Calculated properties

the negatively charged NV center with a back carbon atom in cubic SiC strained by (−1%, −1%, +0.5%) was studied in PBE, where its zero-phonon line equals 1.126 eV and its Huang-Rhys factor S equals 1.39.